DFT results

| formula | space group | theory | remark | ΔEf [eV atom⁻¹] | experiment |
|---|---|---|---|---|---|
| triclinic RbTlBr3 | P-1 | r2SCAN+rVV10 | - | -1.17 | - |
| monoclinic CsTlO2 | C2/c | HSE06+D3 | - | -0.99 | - |
| cubic MgCu4In | F-43m | r2SCAN | - | -0.12 | - |
| K2PoTe2 | Cmce | r2SCAN+rVV10 | - | -0.85 | - |
| triclinic CdGe2P2 | P1 | r2SCAN | - | -0.12 | - |
| orthorhombic Pd2GaSb | Pmn2_1 | r2SCAN | - | -0.51 | - |
| SnPoF6 | Fm-3m | r2SCAN | - | -2.29 | - |
| cubic TlSnS2 | Fd-3m | r2SCAN | - | -0.40 | - |
| LiNb2O4Br3 | Cmm2 | r2SCAN+rVV10 | - | -2.22 | - |
| monoclinic Zr2TiS4 | C2/m | PBEsol | - | -1.64 | - |
| hexagonal NdRu3B2 | P6/mmm | r2SCAN | - | -0.45 | - |
| monoclinic InSiI5 | C2/c | r2SCAN+rVV10 | - | -0.47 | - |
| orthorhombic Zn2VN3 | Cmc2_1 | r2SCAN+rVV10 | - | -0.64 | - |
| Pb2TiSnO6 | P4/mmm | vdW-DF-cx | doubtful: it includes the strain energy of another functional's geometry | -2.01 | - |
| hexagonal AlCu | P-6m2 | r2SCAN | - | -0.14 | AlCu (C2/m): formation enthalpy = -9.8 kcal/mol (298 K) |
| TlLaCd2Se4 | P-3m1 | r2SCAN | - | -1.17 | - |
| cubic InBr (indium monobromide) | Pm-3m | r2SCAN+rVV10 | - | -0.69 | InBr (Cmcm): formation enthalpy = -175.3 kJ/mol (298.15 K) |
| cubic Na2Sn3 | P4_132 | r2SCAN | - | -0.09 | - |
| hexagonal V3Mn2Ge3O | P6_3/mcm | r2SCAN | - | -0.64 | - |
| ZrCO4 | I41/amd | PBEsol | - | -2.40 | - |
| RbIr4Ge3 | P4/mmm | r2SCAN | - | -0.19 | - |
| LiMgAgSn | F-43m | r2SCAN | - | -0.21 | - |
| SrCu2O2 | I41/amd | HSE06 | - | -1.44 | - |
| monoclinic CuNi4O8 | C2/m | r2SCAN+U | - | -0.81 | - |